DFT results

## HfNb in P4/nmm
r2SCAN meta-GGA results
free-carrier plasma energy without interband screening: 5.80 eV
smallest eigenvalue of the unscreened plasma frequency tensor: 4.31 eV
lowest volume plasmon energy Ep: 8.58 eV
LSPR quality factor −ε′/ε″ (λ = 633 nm): 0.46
αs (opaque sample): 35 %
visible light transmittance of a 10 nm film: 29 %

## Mn3Ni5 in Cmmm
r2SCAN meta-GGA results
ε2^inter(3 eV): 19
ε2^inter(5 eV): 6.2

## MgAl2GeN4 in I-42m
r2SCAN meta-GGA results
r2SCAN-BTE phonon thermal conductivity at 300 K, maximised over all directions: 93.58 W/m-K
κL(isotopically pure)/κL(natural) − 1 (r2SCAN, 300 K): 13.3 %

## W3Ru4Ti in I4/mmm
PET-OMat-S (machine-learned potential) results
volume per atom: 15.0 Å^3/atom

## YTe5 in Cmcm
r2SCAN+rVV10 results
avg. Bader charge (Y): 1.75 e
avg. Bader charge (Te): -0.35 e

## NbPd4Zn5 in P4/mmm
r2SCAN meta-GGA results
free-carrier plasma energy without interband screening: 5.23 eV
smallest eigenvalue of the unscreened plasma frequency tensor: 5.04 eV
lowest volume plasmon energy Ep: 12.68 eV
LSPR quality factor −ε′/ε″ (λ = 633 nm): 0.50
αs (opaque sample): 35 %
visible light transmittance of a 10 nm film: 31 %

## Si19As4 in P3m1
r2SCANh results
ΔEf: -0.01 eV/atom

## In2GaP3 in Cmc21
DFT (PBEsol) results
incompressibility: 71 GPa

## TaW3MoN5 in P3m1, phosphorus substitutional on nitrogen (P_N) (site 1 of 5), 1/20 substitution
r2SCAN meta-GGA results
energy of substitution: 1.27 eV

## LaZr4Zn5 in P4/mmm
r2SCAN meta-GGA results
ħω_p: 2.36 eV
√⟨v_F²⟩: 3.08 ×10⁵ m/s
electrical resistivity times electron MFP: 30.2 ×10⁻¹⁶ Ω m²
minimum plasma frequency: 1.49 eV
maximum Drude plasma frequency: 2.68 eV
resistivity scaling figure of merit ρλ for the best axis: 24.0 ×10⁻¹⁶ Ω m²

## tantalum disulfide (0001) [P63/mmc]/copper cadmium tin sulfide (001) [I-42m] junction
r2SCAN+rVV10 results
remark: this method failed a lab check: work of separation
interfacial work of separation: 0.446 J/m^2

## Ca2LaRuO6 in Pc, absolute temperature 300 K
r2SCAN meta-GGA results
lattice contribution to the thermal conductivity along a within one grain of size 100 nm: 1.6 W/m-K
lattice thermal conductivity κL of an individual 100 nm crystallite along the b axis: 1.7 W/m-K
lattice contribution to the thermal conductivity along c within one grain of size 100 nm: 1.6 W/m-K

## AgTa2F12 in P-1
r2SCAN+rVV10 results
Δa/a0 in percent at a ΔV/V0 of 1%: 0.47
percentage b-axis strain at 1% volumetric strain: 0.31
percent change in lattice parameter c per 1% change in volume: 0.28

## Ba3Rh4Zn4 in I-43m
r2SCAN meta-GGA results
ΔEf: -0.42 eV/atom

## RbCoRhSe3 in P21/m
r2SCAN meta-GGA results
number of 4p electrons per selenium atom in filled states: 4.6
centroid of the occupied Se 4p PDOS (E_VBM = 0): -3.23 eV

## 3R-tantalum disulfide, under biaxial strain of -1% in the (0001) plane
rVV10 results
DOS near EF (about ±0.2 eV): 0.794 states/eV per atom
mean Fermi velocity ⟨vF⟩: 2.546 10⁵ m/s
strain energy per atom: 3.158 meV/atom
mean in-plane normal stress in the tension-positive convention: -2.587 GPa